First-principles data

At the RPBE level, YNi4Si(010) in Cmmm shows a sulfur adsorption energy calculated with the RPBE functional of -2.16 eV.